DFT results

r2SCAN+SOC run on Na2Cu(SeO4)2 (P-1) finished: spin magnetisation = 0.06 T
r2SCAN+SOC run on TiCrGaC (#187) finished: spin magnetisation = 0.40 T
r2SCAN+SOC run on TiNi12Al3 (P4/mmm) finished: spin magnetisation = 0.17 T
r2SCAN+SOC run on Fe8Co2Zn (#12) finished: spin magnetisation = 2.26 T